According to r²SCAN+rVV10, SbTe2 (P-3m1) (partner: MgO(001), face: (0 0 1)) has an interfacial adhesion work with MgO(001) computed using r2SCAN+rVV10 of 0.33 J/m^2 and a specific interfacial energy σ with the (001) face of MgO calculated using r2SCAN+rVV10 of 1.13 J/m^2.